## tin monoxide (Cmcm, no. 63)
r2SCAN+rVV10 results
conventional cell volume (8 atoms): 144.2 Å³

## CsTmS2 (P63/mmc, no. 194)
r2SCAN+rVV10 results
conventional cell volume (Z = 2): 221.1 Å³

## Ga7P6Sb (R3m, no. 160)
PET-OMat-S (machine-learned potential) results
unit cell volume (hexagonal axes, 42 atoms): 924.8 Å³

## Ba2CuAgF12 (C2/m)
DFT-r2SCAN results
cell volume V: 453.9 Å³
number of atoms in the cell: 32

## lead hexafluorozirconate (Cmme, no. 67)
PBE0 results
volume of the unit cell (32 atoms): 457.6 Å³

## orthorhombic terbium cobaltite
DFT-PBEsol results
unit cell volume: 203.2 Å³
number of formula units Z: 4

## LaZnSi (P63/mmc, no. 194)
PET-OMat-S (machine-learned potential) results
cell volume V: 135.6 Å³
number of atoms in the cell: 6

## NbWB2 (Pmc21, no. 26)
HISS results
volume of the unit cell (8 atoms): 85.04 Å³

## MgCdSn2O4 (Pmm2, no. 25)
HSE06+D3 results
unit cell volume: 135.5 Å³
number of formula units Z: 1

## zirconium dibromide (Fm-3m, no. 225)
DFT-PBEsol results
volume of the conventional unit cell: 287.0 Å³
number of formula units Z: 4

## ZrSnSiO6 (C2/m)
r2SCAN+rVV10 results
cell volume V: 804.2 Å³
number of formula units Z: 8
volume per atom: 11.17 Å³

## KTl2AgCl4 (Imma, no. 74)
r2SCAN+rVV10 results
cell volume V (32 atoms): 904.6 Å³
volume per atom: 28.27 Å³